| Formula | Space group | Case | Theory | Remark | Result |
|---|---|---|---|---|---|
| HfZr₂Cu | P4/mmm, No. 123 | - | r2SCAN meta-GGA | - | bulk modulus B_0 111 GPa |
| Cs2CePm2Se6 | C2/m | - | r2SCAN+rVV10 shifted to the HSE06 gap | 4f levels left out | calculated absorption edge offset above E_g 0.18 eV; energy at which direct absorption first reaches 10 per micrometre 2.58 eV; α at 589 nm (direct transitions only) 0.00 per μm; η_max of an ideal 0.5 μm thick solar cell (direct transitions only) 16.0 % |
| ZnV₂O₆ | Pbcn, No. 60 | Nd-for-Zn substitution (Nd_Zn) | HSE06 hybrid DFT | 4f levels left out | charge-state transition level (1+/0) referenced to the VBM 2.40 eV; charge-state transition level (1+/0) under the CBM 1.10 eV |
| ordered MgTe₀.₇₅S₀.₂₅ | Pmn2₁, No. 31 | F-for-S substitution (F_S) | HSE06 hybrid DFT | - | charge-state transition level (1+/0) referenced to the VBM 2.35 eV; charge-state transition level (1+/0) under the CBM 0.99 eV; charge-state transition level (0/1-) referenced to the VBM 2.41 eV; charge-state transition level (0/1-) under the CBM 0.93 eV |
| ordered ZrSe₁.₂Te₀.₈ | P3̄m1, No. 164 | (0001)-plane biaxial strain: +0.5% | r2SCAN+rVV10 | - | strain component in the direction normal to (0001) -0.317 % |
| Ba₂Pt₆SiAs | R3̄m, No. 166 | - | r2SCAN meta-GGA | - | unscreened Drude plasma frequency ħω_p 3.54 eV; unscreened plasma energy (minimum over polarisation directions) 2.19 eV; lowest bulk plasmon energy 11.15 eV; solar absorptivity of the opaque material 48 %; T_vis of a 10 nm film 29 %; spectral width of the hyperbolic regime 0.00 eV |
| YbPtAs | P6₃/mmc, No. 194 | - | r2SCAN meta-GGA | - | volume per atom 20.5 Å³/atom |
| CsLiTiBr₆ | P312, No. 149 | - | r2SCAN+rVV10 shifted to the HSE06 gap | - | RI (long-wavelength limit) 1.92; clamped-ion dielectric permittivity ε(∞) 3.69; index of refraction n for 589 nm light 2.07; long-wavelength Δn 0.030; double refraction for 589 nm light 0.073; reciprocal dispersive power 5.6 |
| Pm-3m YB6(111) on F-43m BeTe(110) | - | - | r2SCAN+rVV10 | this method failed a lab check: work of separation | interfacial work of separation 0.424 J/m2 |
| La₂WN₄ | Fddd, No. 70 | valence-band holes | r2SCAN with spin–orbit coupling | - | Seebeck coefficient at 900 K and a carrier concentration of 1e+18 cm⁻³ 814 μV/K; Seebeck coefficient at 900 K and a carrier concentration of 1e+19 cm⁻³ 616 μV/K; Seebeck coefficient at 900 K and a carrier concentration of 1e+20 cm⁻³ 418 μV/K; Seebeck coefficient at 900 K and a carrier concentration of 1e+21 cm⁻³ 224 μV/K |
| Ti₂PdSi₂ | C2/m, No. 12 | neutral antisite Pd on the Ti sublattice (Pd_Ti) (site 1 of 2), 30-atom supercell | AM05 | - | density of states within about 0.4 eV of the Fermi energy 0.588 states/eV per atom |
| Al₂CO | I4̄2d, No. 122 | - | MACE-MPA-0 (machine-learned potential) | - | elastic modulus C44 107.4 GPa; ν (Hill average) 0.270 |
| CeNiGe2 | Cmcm | - | r2SCAN meta-GGA | - | electronic density of states at the Fermi level N(E_F) 0.71 per eV per atom |
| C49 ZrSi₂ | - | (001)-plane biaxial strain: -3%, cell clamped out of plane | DFT (PBEsol) | - | lowest Γ-point phonon frequency excluding acoustic modes (imaginary reported as negative) 175.3 cm^-1 |
| Ba₂MgIr₄Ge₄ | Cmcm, No. 63 | - | r2SCAN+rVV10 | - | total magnetic moment per atom 0.00 Bohr magnetons per atom |
| NbRhGe | Pnma, No. 62 | valence-band holes | r2SCAN with spin–orbit coupling | The undoped crystal's own electrons and holes change the coefficient by 10 μV/K or more up to 10²¹ per cm³ at 300 K, up to 10²¹ at 600 K and up to 10²¹ at 900 K, and the second set's often at heavier doping and lower temperature too. Those values hang on the overlap, and on giving electrons and holes the same relaxation time. HSE06 gives these bands no gap | (PF/τ)_max (300 K) 2.0 ×10¹⁰ W/(m K² s); (PF/τ)_max (600 K) 4.9 ×10¹⁰ W/(m K² s); (PF/τ)_max (900 K) 5.7 ×10¹⁰ W/(m K² s) |
| ordered Mg₀.₅Zn₀.₅PbAs₂ | I4̄, No. 82 | - | PET-OMat-S (machine-learned potential) | - | lowest Γ-point phonon frequency excluding acoustic modes (imaginary reported as negative) 44.94 cm^-1 |
| Cu2CdGeTeS3 | Cm | Cu vacancy, in the growth that favours it most | r2SCAN with HSE06 band edges | - | E_form at the VBM (q = 0) 0.63 eV; E_form at the VBM (q = -1) 0.68 eV |
| I4/m Nb5Te4(100) on P63/mmc Zr(10-11) | - | - | r2SCAN+rVV10 | - | interfacial work of separation 1.66 J/m2; minimum atom–atom distance between film and substrate 2.76 Å; Φ(Nb₅Te₄) − Φ(Zr) 0.17 eV |
| Hf₂TaSe₄Te₂ | P3m1, No. 156 | under uniaxial strain of +1% in the [11̄00] direction | HSE06+D3(BJ) | - | calculated band gap 0.00 eV |
| TiPdNiSn | F4̄3m, No. 216 | - | DFT-LDA | - | lowest Γ-point phonon frequency excluding acoustic modes (imaginary reported as negative) 86.46 cm^-1 |
| Li₂ZnGeS₄ | Pc, No. 7 | for T = 300 K | r2SCAN meta-GGA | - | phonon frequency below which 50% of the heat is carried 46 cm^-1; phonon frequency below which 90% of the heat is carried 81 cm^-1 |
| Fe₄CoGa₂ | R3̄m, No. 166 | - | r2SCAN meta-GGA | - | total magnetic moment per atom 1.63 Bohr magnetons per atom |
| NiRuGaAl | F-43m | - | r2SCAN meta-GGA | - | d_NN(Ni–Al) 2.54 Å; d_NN(Ni–Ga) 2.54 Å; d_NN(Ru–Ga) 2.54 Å |